Computed values

When InGaPAs (P3m1) is calculated with DFT-LDA, the unit cell volume is 93.38 Å³ and the number of formula units Z is 1.